Calculated properties

r²SCAN run on morinite (NaCa2Al2(PO4)2(OH)F4·2H2O) finished: average Na vibrational frequency ωav = 207 1/cm, average Ca vibrational frequency ωav = 215 1/cm, average Al vibrational frequency ωav = 438 1/cm, average H vibrational frequency ωav = 1687 1/cm, average P vibrational frequency ωav = 648 1/cm, average O vibrational frequency ωav = 510 1/cm
r²SCAN+rVV10 run on AlCu2GeTe4 (space group I-42m) finished: (ρλ)_max (worst transport axis) = 168 ×10⁻¹⁶ Ω m²
r²SCAN+U run on CaZnMn(AsO4)2(OH)·H2O (space group P1) finished: density-of-states mass of conduction electrons = 14 m_0, conduction band effective density of states Nc at 300 K = 1.3e+21 cm^-3, energy of the next same-spin conduction band above the lowest conduction band = 1.60 eV, hole effective mass = 26 m_0, density-of-states mass md* for holes = 14 m_0, 300 K effective density of valence-band states NV = 1.3e+21 cm^-3
r²SCAN run on Fe19Th5P12 (space group C2/m) finished: n(Th 6d) per atom summed over filled states = 3.1, mean energy of the filled thorium 6d states measured from the Fermi level = -3.60 eV, n(Th 5f) per atom summed over filled states = 0.7, mean energy of the filled thorium 5f states measured from the Fermi level = -2.16 eV, n(Fe 3d) per atom summed over filled states = 6.8, mean energy of the filled iron 3d states measured from the Fermi level = -2.73 eV
r²SCAN+rVV10 run on C28H22Ag2Cl2O8 (space group P-1) finished: elastic constant C24 = -0.3 GPa, elastic constant C25 = -2.6 GPa, elastic constant C26 = -0.9 GPa, elastic constant C34 = -0.2 GPa, elastic constant C35 = 2.7 GPa, elastic constant C36 = -0.8 GPa
r²SCAN run on UCo4Sn (space group F-43m) finished: volume-specific absorption cross-section σ_abs/V of a small sphere in H₂O (400–700 nm) = 10 μm²/μm³, volume-specific absorption cross-section σ_abs/V of a small sphere in H₂O (700–1350 nm) = 2.8 μm²/μm³
r²SCAN run on Bi2GeO5 (space group Cm) finished: vibrational contribution to the free energy at 50 K = 59 meV per atom, vibrational contribution to the free energy at 100 K = 56 meV per atom, vibrational contribution to the free energy at 200 K = 41 meV per atom, vibrational contribution to the free energy at 298 K = 19 meV per atom, vibrational contribution to the free energy at 600 K = -87 meV per atom, vibrational contribution to the free energy at 1000 K = -283 meV per atom
r²SCAN run on CaLa6Co3 (space group P21/m) finished: energy above the convex hull = 112 meV per atom, crystal binding energy relative to isolated atoms = 3.93 eV/atom, theoretical density = 5.57 g/cc